Formula; Space group; Case; Functional; Remark; Result
tetragonal Pu2Pd2In; #127; -; PET-OMat-S (machine-learned potential); not the ground state; "G_VRH 24.16 GPa; VRH Young's modulus 65.59 GPa; single-crystal elastic constant C11 99.40 GPa; single-crystal elastic constant C12 58.19 GPa; single-crystal elastic constant C13 70.46 GPa; single-crystal elastic constant C33 93.95 GPa"
orthorhombic Pd4Au; #71; -; EAM (force field); -; "G_VRH 41.96 GPa; VRH Young's modulus 117.0 GPa; ν_H 0.394; v_L (polycrystal) 4.192 km s⁻¹; polycrystalline transverse sound velocity 1.754 km s⁻¹; Debye characteristic temperature from elastic data 238.7 K"
trigonal RbMnBiCl6; #149; -; PET-OMat-S (machine-learned potential); -; "G_VRH 5.38 GPa; VRH Young's modulus 14.25 GPa; single-crystal elastic constant C11 28.84 GPa; single-crystal elastic constant C12 16.36 GPa; single-crystal elastic constant C13 9.26 GPa; single-crystal elastic constant C33 12.19 GPa"
monoclinic Sc6As3Sb2Bi; #12; -; SevenNet-0 (machine-learned potential); -; "G_VRH 22.32 GPa; VRH Young's modulus 60.77 GPa; ν_H 0.361; v_L (polycrystal) 4.276 km s⁻¹; polycrystalline transverse sound velocity 1.993 km s⁻¹; Debye characteristic temperature from elastic data 233.9 K"
rhombohedral KAl2NbO6; #146; -; DFT (PBEsol); -; "G_VRH 76.85 GPa; VRH Young's modulus 197.5 GPa; single-crystal elastic constant C11 316.9 GPa; single-crystal elastic constant C12 133.8 GPa; single-crystal elastic constant C13 61.76 GPa"
monoclinic ordered Ba0.25Ca0.25Sr0.5Au2; #12; -; PET-OMat-S (machine-learned potential); -; "G_VRH 12.39 GPa; VRH Young's modulus 34.01 GPa; highest Γ-point phonon frequency of the simulation cell 135.8 cm-1; ν_H 0.372; v_L (polycrystal) 2.454 km s⁻¹; polycrystalline transverse sound velocity 1.107 km s⁻¹"
trigonal KGaBiH; #156; -; DFT (r2SCAN); -; "G_VRH 16.70 GPa; VRH Young's modulus 40.85 GPa; single-crystal elastic constant C11 68.69 GPa; single-crystal elastic constant C12 19.65 GPa; single-crystal elastic constant C13 10.90 GPa"
orthorhombic ordered NbNiGe0.5Si0.5; #26; -; PET-OMat-S (machine-learned potential); -; "G_VRH 90.56 GPa; VRH Young's modulus 235.0 GPa; ν_H 0.298; v_L (polycrystal) 6.282 km s⁻¹; polycrystalline transverse sound velocity 3.372 km s⁻¹; Debye characteristic temperature from elastic data 464.7 K"
MoVS2Se2; P3m1; -; HSE06+D3(BJ); -; "G_VRH 46.71 GPa; VRH Young's modulus 113.6 GPa; single-crystal elastic constant C11 212.7 GPa; single-crystal elastic constant C12 56.75 GPa; single-crystal elastic constant C13 14.25 GPa; single-crystal elastic constant C33 82.35 GPa"
trigonal Ca6Pt2Au; #162; -; PET-OMat-S (machine-learned potential); -; "G_VRH 11.20 GPa; VRH Young's modulus 29.29 GPa; single-crystal elastic constant C11 40.86 GPa; single-crystal elastic constant C12 20.87 GPa; single-crystal elastic constant C13 19.29 GPa; single-crystal elastic constant C33 31.14 GPa"
Sc4PSeS2; Imma; Imma order with 62% unlike pairs; PET-OMat-S (machine-learned potential); -; "G_VRH 50.11 GPa; VRH Young's modulus 126.7 GPa; highest Γ-point phonon frequency of the simulation cell 350.7 cm-1; ΔE vs. P2/m order 16.71 meV/atom; ν_H 0.264; v_L (polycrystal) 6.330 km s⁻¹"
BaSrLaCa3; I4/mmm; -; PET-OMat-S (machine-learned potential); -; "G_VRH 8.04 GPa; VRH Young's modulus 20.43 GPa; highest Γ-point phonon frequency of the simulation cell 143.3 cm-1; mixing energy relative to BaSr2Ca3 and BaLa2Ca3 in the P4/mmm structure 26.18 meV/atom; ν_H 0.270; v_L (polycrystal) 2.965 km s⁻¹"
Ga2B2AsSb3; R3m; -; MACE-MPA-0 (machine-learned potential); -; "G_VRH 28.62 GPa; VRH Young's modulus 74.95 GPa; single-crystal elastic constant C11 100.1 GPa; single-crystal elastic constant C12 38.70 GPa; single-crystal elastic constant C13 48.78 GPa; single-crystal elastic constant C33 124.0 GPa"
Sc3VRu4; P4/mmm; -; PET-OMat-S (machine-learned potential); -; "G_VRH 66.32 GPa; VRH Young's modulus 174.4 GPa; single-crystal elastic constant C11 290.1 GPa; single-crystal elastic constant C12 95.71 GPa; single-crystal elastic constant C13 97.78 GPa; single-crystal elastic constant C33 251.1 GPa"
Hg4ZnS5; I-4m2; -; SevenNet-0+D3(BJ) (machine-learned potential); -; "G_VRH 12.11 GPa; VRH Young's modulus 33.92 GPa; single-crystal elastic constant C11 77.23 GPa; single-crystal elastic constant C12 38.45 GPa; single-crystal elastic constant C13 52.95 GPa; single-crystal elastic constant C33 71.75 GPa"
tetragonal Mg3Y4Ga; #123; -; PET-OMat-S (machine-learned potential); -; "G_VRH 23.77 GPa; VRH Young's modulus 60.51 GPa; single-crystal elastic constant C11 59.44 GPa; single-crystal elastic constant C12 38.70 GPa; single-crystal elastic constant C13 37.13 GPa; single-crystal elastic constant C33 55.13 GPa"
monoclinic ordered In0.6Al0.4As0.2Sb0.8; #5; -; MACE-MPA-0+D3(BJ) (machine-learned potential); -; "G_VRH 20.31 GPa; VRH Young's modulus 53.88 GPa; ν_H 0.326; theoretical Vickers hardness (H_v, empirical model) 3.067 GPa; v_L (polycrystal) 3.898 km s⁻¹; polycrystalline transverse sound velocity 1.979 km s⁻¹"
Pt2Cu2Zn; R-3m; -; PET-OMat-S (machine-learned potential); -; "G_VRH 60.75 GPa; VRH Young's modulus 162.5 GPa; single-crystal elastic constant C11 289.8 GPa; single-crystal elastic constant C12 115.6 GPa; single-crystal elastic constant C13 109.5 GPa; single-crystal elastic constant C33 255.5 GPa"
monoclinic barium metatantalate; #12; -; PET-OMAD-S (machine-learned potential); -; "G_VRH 43.88 GPa; VRH Young's modulus 113.0 GPa; ν_H 0.287; v_L (polycrystal) 4.567 km s⁻¹; polycrystalline transverse sound velocity 2.494 km s⁻¹; Debye characteristic temperature from elastic data 331.7 K"
rhombohedral HgInAsSe; #160; -; PET-OMAD-S (machine-learned potential); -; "G_VRH 19.87 GPa; VRH Young's modulus 52.80 GPa; single-crystal elastic constant C11 81.06 GPa; single-crystal elastic constant C12 35.50 GPa; single-crystal elastic constant C13 34.28 GPa; single-crystal elastic constant C33 93.57 GPa"
AuCu3-type YSn3; #221; -; MACE-MPA-0 (machine-learned potential); -; "G_VRH 18.10 GPa; VRH Young's modulus 49.37 GPa; single-crystal elastic constant C11 73.13 GPa; single-crystal elastic constant C12 54.15 GPa; single-crystal elastic constant C44 27.84 GPa; ν_H 0.364"
tetragonal Pb6CdS7; #139; -; PET-OMat-S (machine-learned potential); -; "G_VRH 22.68 GPa; VRH Young's modulus 57.59 GPa; single-crystal elastic constant C11 78.69 GPa; single-crystal elastic constant C12 43.65 GPa; single-crystal elastic constant C13 9.29 GPa; single-crystal elastic constant C33 94.14 GPa"
cubic Ca2AlNbO6; #225; -; DFT (PBEsol); -; "G_VRH 109.0 GPa; VRH Young's modulus 273.5 GPa; single-crystal elastic constant C11 342.3 GPa; single-crystal elastic constant C12 107.7 GPa; single-crystal elastic constant C44 103.7 GPa"
cubic ScTiMn4; #216; -; PET-OMat-S (machine-learned potential); -; "G_VRH 29.53 GPa; VRH Young's modulus 83.62 GPa; single-crystal elastic constant C11 205.5 GPa; single-crystal elastic constant C12 145.7 GPa; single-crystal elastic constant C44 29.28 GPa; ν_H 0.416"